First-principles data

Q: What does r2SCAN+rVV10 give for tetragonal ZrO2(001) grown on TiAl(110) (remark: an idealized interface; this method failed its lab check)?
A: The inverse interface capacitance (electronic and ionic response) is -0.5 m²/F and the ΔEOT (relaxed ions) is -0.2 Å.

Q: What does r2SCAN+rVV10 give for YOF(01-12) grown on WN(0001) (remark: an idealized interface; this method failed its lab check)?
A: The inverse interface capacitance (electronic and ionic response) is -1.1 m²/F and the ΔEOT (relaxed ions) is -0.4 Å.